DFT results

r²SCAN predicts that orthorhombic CaLaGa₃ (space group Cmcm) has an EFG tensor eigenvalue Vzz for Ca of -0.96 ×10²¹ V/m², a ηQ(Ca) of 0.48, a Ca quadrupolar coupling constant CQ (absolute value) of 0.948 MHz, a maximum calcium nuclear quadrupole resonance (NQR) frequency of 0.198 MHz, an EFG tensor eigenvalue Vzz for La of -3.02 ×10²¹ V/m² and a ηQ(La) of 0.17.
r²SCAN predicts that tetragonal BaAu₂Zn₂ (space group I4/mmm) has an EFG tensor eigenvalue Vzz for Ba of 2.60 ×10²¹ V/m², a ηQ(Ba) of 0.00, a Ba quadrupolar coupling constant CQ (absolute value) of 14.8 MHz, a maximum barium nuclear quadrupole resonance (NQR) frequency of 7.41 MHz, an EFG tensor eigenvalue Vzz for Zn of 0.40 ×10²¹ V/m² and a ηQ(Zn) of 0.00.
r²SCAN gives orthorhombic TlIO₂F₂ (space group Pca2₁) an EFG tensor eigenvalue Vzz for Tl of -4.87 ×10²¹ V/m², a ηQ(Tl) of 0.77, an EFG tensor eigenvalue Vzz for I of -67.8 ×10²¹ V/m², a ηQ(I) of 0.87, an I quadrupolar coupling constant CQ (absolute value) of 1128 MHz and a maximum iodine nuclear quadrupole resonance (NQR) frequency of 305 MHz.
r²SCAN predicts that hexagonal ZrPd₆Si₄ (space group P-6m2) has an EFG tensor eigenvalue Vzz for Zr of -6.20 ×10²¹ V/m², a ηQ(Zr) of 0.00, a Zr quadrupolar coupling constant CQ (absolute value) of 26.4 MHz and a maximum zirconium nuclear quadrupole resonance (NQR) frequency of 7.92 MHz.
r²SCAN+rVV10 predicts that KAs4O6I (space group P6/mmm) has an EFG tensor eigenvalue Vzz for I of 4.70 ×10²¹ V/m², a ηQ(I) of 0.00, an I quadrupolar coupling constant CQ (absolute value) of 78.2 MHz and a maximum iodine nuclear quadrupole resonance (NQR) frequency of 23.5 MHz.
r²SCAN gives orthorhombic HoAlGe (space group Cmcm) an EFG tensor eigenvalue Vzz for Al of -2.16 ×10²¹ V/m², a ηQ(Al) of 0.28, an Al quadrupolar coupling constant CQ (absolute value) of 7.67 MHz, a maximum aluminum nuclear quadrupole resonance (NQR) frequency of 2.27 MHz, an EFG tensor eigenvalue Vzz for Ge of 6.24 ×10²¹ V/m² and a ηQ(Ge) of 0.41.
r²SCAN+rVV10 gives monoclinic C₇H₄N₂O₂Se (space group P2₁) an EFG tensor eigenvalue Vzz for Se of -60.5 ×10²¹ V/m² and a ηQ(Se) of 0.76.
r²SCAN+rVV10 gives rhombohedral Rb₄CdBr₆ (space group R-3c) an EFG tensor eigenvalue Vzz for Cd of -0.089 ×10²¹ V/m², a ηQ(Cd) of 0.00, an EFG tensor eigenvalue Vzz for Br of 13.9 ×10²¹ V/m², a ηQ(Br) of 0.19, a Br quadrupolar coupling constant CQ (absolute value) of 103 MHz and a maximum bromine nuclear quadrupole resonance (NQR) frequency of 52.0 MHz.
r²SCAN gives monoclinic Dy₃Co₂Ge₄ (space group C2/m) an EFG tensor eigenvalue Vzz for Co of 4.76 ×10²¹ V/m², a ηQ(Co) of 0.89, a Co quadrupolar coupling constant CQ (absolute value) of 48.4 MHz and a maximum cobalt nuclear quadrupole resonance (NQR) frequency of 9.49 MHz.
r²SCAN predicts that tetragonal SrHg₄F₁₀ (space group I4/m) has an EFG tensor eigenvalue Vzz for Sr of 0.036 ×10²¹ V/m², a ηQ(Sr) of 0.00, a Sr quadrupolar coupling constant CQ (absolute value) of 0.267 MHz and a maximum strontium nuclear quadrupole resonance (NQR) frequency of 0.045 MHz.
r²SCAN+U predicts that monoclinic CuNiF₄ (space group P2₁/c) has an EFG tensor eigenvalue Vzz for Cu of 21.4 ×10²¹ V/m², a ηQ(Cu) of 1, a Cu quadrupolar coupling constant CQ (absolute value) of 114 MHz, a maximum copper nuclear quadrupole resonance (NQR) frequency of 65.7 MHz, an EFG tensor eigenvalue Vzz for Ni of 0.74 ×10²¹ V/m² and a ηQ(Ni) of 0.54.
r²SCAN+U+rVV10 gives TlCaMnBr6 (space group P-3) an EFG tensor eigenvalue Vzz for Ca of 0.67 ×10²¹ V/m², a ηQ(Ca) of 0.00, a Ca quadrupolar coupling constant CQ (absolute value) of 0.659 MHz, a maximum calcium nuclear quadrupole resonance (NQR) frequency of 0.141 MHz, an EFG tensor eigenvalue Vzz for Mn of 1.69 ×10²¹ V/m² and a ηQ(Mn) of 0.00.
r²SCAN gives rhombohedral Zr₂Fe₃Co (space group R-3m) an EFG tensor eigenvalue Vzz for Co of -4.21 ×10²¹ V/m², a ηQ(Co) of 0.00, a Co quadrupolar coupling constant CQ (absolute value) of 42.8 MHz and a maximum cobalt nuclear quadrupole resonance (NQR) frequency of 9.16 MHz.
r²SCAN+U gives Ba2MnNbO6 (space group C2/c) an EFG tensor eigenvalue Vzz for Ba of 3.19 ×10²¹ V/m², a ηQ(Ba) of 0.87, a Ba quadrupolar coupling constant CQ (absolute value) of 18.2 MHz, a maximum barium nuclear quadrupole resonance (NQR) frequency of 10.2 MHz, an EFG tensor eigenvalue Vzz for Mn of -3.14 ×10²¹ V/m² and a ηQ(Mn) of 0.42.
r²SCAN+rVV10 gives monoclinic C₁₂H₁₆INO₂S (space group P2₁) an EFG tensor eigenvalue Vzz for N of -10.9 ×10²¹ V/m², a ηQ(N) of 0.12, a N quadrupolar coupling constant CQ (absolute value) of 5.38 MHz, a maximum nitrogen nuclear quadrupole resonance (NQR) frequency of 4.19 MHz, an EFG tensor eigenvalue Vzz for S of 3.50 ×10²¹ V/m² and a ηQ(S) of 0.01.
r²SCAN predicts that orthorhombic Zn₂(OH)₃Cl (space group Pnma) has an EFG tensor eigenvalue Vzz for Cl of 2.23 ×10²¹ V/m², a ηQ(Cl) of 0.43, a Cl quadrupolar coupling constant CQ (absolute value) of 4.41 MHz and a maximum chlorine nuclear quadrupole resonance (NQR) frequency of 2.27 MHz.
r²SCAN gives monoclinic K₃Gd(BH₄)₆ (space group P2₁/c) an EFG tensor eigenvalue Vzz for Gd of 2.04 ×10²¹ V/m², a ηQ(Gd) of 0.65, a Gd quadrupolar coupling constant CQ (absolute value) of 62.6 MHz and a maximum gadolinium nuclear quadrupole resonance (NQR) frequency of 33.4 MHz.
r²SCAN predicts that orthorhombic LaMgNi₁₀ (space group Pmmm) has an EFG tensor eigenvalue Vzz for La of 5.98 ×10²¹ V/m², a ηQ(La) of 0.41, a La quadrupolar coupling constant CQ (absolute value) of 29.8 MHz, a maximum lanthanum nuclear quadrupole resonance (NQR) frequency of 6.27 MHz, an EFG tensor eigenvalue Vzz for Mg of 1.73 ×10²¹ V/m² and a ηQ(Mg) of 0.15.
r²SCAN predicts that orthorhombic Y₃Zn₉Ge₂ (space group Immm) has an EFG tensor eigenvalue Vzz for Ge of 8.07 ×10²¹ V/m², a ηQ(Ge) of 0.12, a Ge quadrupolar coupling constant CQ (absolute value) of 38.3 MHz and a maximum germanium nuclear quadrupole resonance (NQR) frequency of 6.37 MHz.
r²SCAN predicts that NiPd4ZnGa2 (space group P4/mmm) has an EFG tensor eigenvalue Vzz for Pd of 2.74 ×10²¹ V/m², a ηQ(Pd) of 0.14, a Pd quadrupolar coupling constant CQ (absolute value) of 43.7 MHz, a maximum palladium nuclear quadrupole resonance (NQR) frequency of 13.1 MHz, an EFG tensor eigenvalue Vzz for Zn of 1.02 ×10²¹ V/m² and a ηQ(Zn) of 0.00.
r²SCAN+rVV10 predicts that orthorhombic C₅H₉NO₃S (space group P2₁2₁2₁) has an EFG tensor eigenvalue Vzz for N of -7.49 ×10²¹ V/m², a ηQ(N) of 0.31, a N quadrupolar coupling constant CQ (absolute value) of 3.70 MHz, a maximum nitrogen nuclear quadrupole resonance (NQR) frequency of 3.06 MHz, an EFG tensor eigenvalue Vzz for S of -23.6 ×10²¹ V/m² and a ηQ(S) of 0.66.
r²SCAN gives orthorhombic ZrPd₆Cu₅ (space group Cmmm) an EFG tensor eigenvalue Vzz for Zr of 1.38 ×10²¹ V/m², a ηQ(Zr) of 0.40, a Zr quadrupolar coupling constant CQ (absolute value) of 5.89 MHz and a maximum zirconium nuclear quadrupole resonance (NQR) frequency of 1.72 MHz.
r²SCAN predicts that cubic Li₄Ag₃CaF₁₂ (space group Im-3) has an EFG tensor eigenvalue Vzz for Ca of 0.00 ×10²¹ V/m², an EFG tensor eigenvalue Vzz for F of 8.80 ×10²¹ V/m² and a ηQ(F) of 0.05.
r²SCAN+rVV10 gives rhombohedral Ba₃YScS₆ (space group R-3c) an EFG tensor eigenvalue Vzz for Ba of 5.64 ×10²¹ V/m², a ηQ(Ba) of 0.01, a Ba quadrupolar coupling constant CQ (absolute value) of 32.2 MHz, a maximum barium nuclear quadrupole resonance (NQR) frequency of 16.1 MHz, an EFG tensor eigenvalue Vzz for Y of -8.88 ×10²¹ V/m² and a ηQ(Y) of 0.00.